Simulation summary

[DFT-r2SCAN] potassium trimolybdate (space group C2/c, #15): shear modulus = 10.2 GPa, Young's modulus = 26.8 GPa, Poisson ratio = 0.32, density = 3.58 g/cm³, hydrostatic bulk modulus = 23.8 GPa, universal anisotropy index = 1.5; vs lab value: density 3.64 g/cm³ (single crystal, X-ray density, X-ray diffraction)
[r2SCAN+rVV10] Zn0.514Hg0.486Te (space group F-43m, #216), random solid solution: formation energy = -0.34 eV/atom
[DFT-r2SCAN] lithium scandium aluminum selenide Li4Sc3AlSe8 (space group R-3m, #166): electron density of states mass = 0.67 m_e, effective density of conduction states at 300 K = 1.4e+19 per cm³, distance to the next conduction band = 0.40 eV, hole mass = 0.57 m_e, hole density of states mass = 1.6 m_e, effective density of valence states at 300 K = 5.2e+19 per cm³
[DFT-r2SCAN] La2ScAlO6 (space group P-6m2): static dielectric constant = 25.4
[r2SCAN+rVV10] a-Ta0.82Zr0.1Si0.08O2.41 (remark: a learned potential made the glass): density = 6.86 g/cm³
[DFT-r2SCAN] Zr2Co2In intermetallic (space group P4/mbm, #127): elastic constant (C11) = 194 GPa, elastic constant (C12) = 92.8 GPa, elastic constant (C13) = 91.3 GPa, elastic constant (C33) = 164 GPa, elastic constant (C44) = 74.6 GPa, elastic constant (C66) = 73.5 GPa
[DFT-r2SCAN] gadolinium yttrium oxide GdYO2 (space group P63/mmc, #194): log moment slope with log volume = 0.11, hydrostatic bulk modulus = 107 GPa
[DFT-r2SCAN] zinc-blende Si0.5Ge0.5, oxygen–vacancy defect pair (O_{i}–v_{Ge}), ordered alloy phase (remark: v_Ge–O_i(-2) can rearrange into a lower defect; the host may rearrange around v_Ge–O_i(-2); v_Ge–O_i can rearrange into a lower defect; v_Ge(-2) can rearrange into a lower defect): binding energy (positive if they attract) (v_Ge(-2) + O_i(0) → v_Ge–O_i(-2)) = 2.41 eV
[DFT-HSE06] Cu2Ga2Se3S (space group C2), (110) surface, ending in Cu over Se, from the bulk band edges: surface electron affinity = 3.98 eV
[r2SCAN+U+rVV10] Na2MnCl6 (space group R-3): site moments (Mn) = 3.19 μB, site moments (Cl) = -0.06 μB
[DFT-r2SCAN] ScTi2Zn3 intermetallic (space group P4/mmm, #123): absorption of a small sphere in water (400 to 700 nm) = 16 μm²/μm³, absorption of a small sphere in water (700 to 1350 nm) = 4.6 μm²/μm³
[PBE0] w-aluminum nitride, zinc–zinc defect pair (Zn_{Al}–Zn_{Al}): transition level above valence band (+1/0) = 0.64 eV, transition level above valence band (0/-1) = 1.10 eV, transition level above valence band (-1/-2) = 2.17 eV